Calculated properties

Q: What does PBE0 give for Ca on Hf's site next to Lu on Hf's site in monoclinic HfO2 (space group P21/c) (remark: the host may rearrange around Ca_Hf–Lu_Hf(0); the host may rearrange around Ca_Hf(0))?
A: The complex binding energy (Ca_Hf⁰ + Lu_Hf⁰ -> (Ca_Hf-Lu_Hf)⁰, energy cost of separating the pair) is 0.79 eV.

Task: estimate the HSE06 result for Fᵢ-B_Si in 4H-silicon carbide (remark: B_Si–F_i can rearrange into a lower defect).
Answer: complex binding energy (B_Si¹⁻ + Fᵢ¹⁺ -> (B_Si-Fᵢ)⁰, energy cost of separating the pair) 1.95 eV and complex binding energy (B_Si¹⁻ + Fᵢ¹⁻ -> (B_Si-Fᵢ)²⁻, energy cost of separating the pair) -0.59 eV